Calculated properties

Compound & Symmetry & Method & Result & experiment \\
\hline
epsilon-iron(III) oxide-hydroxide & - & r2SCAN+U & largest local spin moment inside an integration sphere 3.91 Bohr magnetons; mean spin-splitting energy over the uppermost 1 eV of the occupied bands 0.089 eV; average spin splitting within 1 eV above the conduction band minimum 0.015 eV; energy difference E$_{non}$-AM − E$_{AM}$ between the most stable non-altermagnetic and altermagnetic orders 38 meV per magnetic atom & FeO(OH) (α (goethite), Pnma): ordered moment 4 μB (for Fe) \\
CuNiSnO$_{4}$ & Imma, orthorhombic & r2SCAN+U & largest local spin moment inside an integration sphere 1.68 Bohr magnetons; energy difference E$_{non}$-AM − E$_{AM}$ between the most stable non-altermagnetic and altermagnetic orders -14 meV per magnetic atom & - \\
Ti4Ni2Pt3 & C2/m & DFT-r2SCAN & largest local spin moment inside an integration sphere 0.58 Bohr magnetons & - \\
Ca$_{3}$NpN$_{4}$ & I4/mmm, tetragonal & DFT-r2SCAN & largest local spin moment inside an integration sphere 1.04 Bohr magnetons & - \\